hexagonal BaTaS3 [P63/mmc, hexagonal] | DFT-r2SCAN | E_hull 14 meV/atom | cohesive energy 5.53 eV per atom | density of states at the Fermi energy 0.23 per eV per atom | bare electronic specific heat coefficient γ 2.75 mJ/(mol K²) | crystal density 5.82 g/cc | formation energy with SOC -1.753 eV per atom [observed: density = 5.8 g/cm³ (hexagonal, BaVS3 type)]
rhombohedral BaAu6Ge3 [R3, rhombohedral] | DFT-r2SCAN | E_hull 119 meV/atom | cohesive energy 3.61 eV per atom | density of states at the Fermi energy 0.44 per eV per atom | bare electronic specific heat coefficient γ 10.5 mJ/(mol K²) | crystal density 11.52 g/cc | formation energy with SOC -0.191 eV per atom
tetragonal Ba2Au4Ga3Bi [P-4m2, tetragonal] | DFT-r2SCAN | E_hull 52 meV/atom | cohesive energy 3.46 eV per atom | density of states at the Fermi energy 0.52 per eV per atom | bare electronic specific heat coefficient γ 12.2 mJ/(mol K²) | crystal density 10.03 g/cc | formation energy with SOC -0.600 eV per atom
NaCuSbTe3 [P21/m] | r2SCAN+rVV10 | E_hull 46 meV/atom | cohesive energy 2.93 eV per atom | density of states at the Fermi energy 0.40 per eV per atom | bare electronic specific heat coefficient γ 5.64 mJ/(mol K²) | crystal density 5.68 g/cc | formation energy with SOC -0.329 eV per atom
triclinic Yb2Pd(BO3)2 [P-1, triclinic] | DFT-r2SCAN | E_hull 226 meV/atom | cohesive energy 6.06 eV per atom | density of states at the Fermi energy 0.98 per eV per atom | bare electronic specific heat coefficient γ 25.3 mJ/(mol K²) | crystal density 7.39 g/cc | formation energy with SOC -2.648 eV per atom
monoclinic Zr2In [C2/m, monoclinic] | DFT-r2SCAN | E_hull 49 meV/atom | cohesive energy 4.89 eV per atom | density of states at the Fermi energy 0.52 per eV per atom | bare electronic specific heat coefficient γ 3.66 mJ/(mol K²) | crystal density 7.24 g/cc
Ba5P [P4/mmm] | DFT-r2SCAN | E_hull 67 meV/atom | cohesive energy 2.71 eV per atom | density of states at the Fermi energy 0.48 per eV per atom | bare electronic specific heat coefficient γ 6.72 mJ/(mol K²) | crystal density 3.75 g/cc
monoclinic Mg5Au2 [C2/c, monoclinic] | DFT-r2SCAN | E_hull 24 meV/atom | cohesive energy 2.64 eV per atom | density of states at the Fermi energy 0.31 per eV per atom | bare electronic specific heat coefficient γ 5.04 mJ/(mol K²) | crystal density 6.04 g/cc | formation energy with SOC -0.461 eV per atom
tetragonal La5Sc4 [I4/mmm, tetragonal] | DFT-r2SCAN | E_hull 84 meV/atom | cohesive energy 3.89 eV per atom | density of states at the Fermi energy 1.36 per eV per atom | bare electronic specific heat coefficient γ 28.89 mJ/(mol K²) | crystal density 5.05 g/cc
Y6PtSe5 [C2/m] | DFT-r2SCAN | E_hull 0.0 meV/atom | cohesive energy 5.54 eV per atom | density of states at the Fermi energy 0.26 per eV per atom | bare electronic specific heat coefficient γ 7.3 mJ/(mol K²) | crystal density 6.34 g/cc | formation energy with SOC -1.954 eV per atom
trigonal Ca3Co2Cu2P4 [P-3m1, trigonal] | DFT-r2SCAN | E_hull 78 meV/atom | cohesive energy 4.22 eV per atom | density of states at the Fermi energy 0.46 per eV per atom | bare electronic specific heat coefficient γ 11.9 mJ/(mol K²) | crystal density 4.27 g/cc
monoclinic Ti3WAl [C2/m, monoclinic] | DFT-r2SCAN | E_hull 60 meV/atom | cohesive energy 5.32 eV per atom | density of states at the Fermi energy 0.84 per eV per atom | bare electronic specific heat coefficient γ 9.90 mJ/(mol K²) | crystal density 7.17 g/cc | formation energy with SOC -0.186 eV per atom